Within mBEEF, MgTaNi2 (space group P4/mmm, #123) is found to have a unit cell volume of 58.14 Å³ and a number of atoms in the cell of 4.
Within PET-OMAD-S+D3(BJ) (machine-learned potential), Sc6AlN7 (space group R-3m) is found to have a unit cell volume (hexagonal axes, Z = 3) of 439.2 Å³.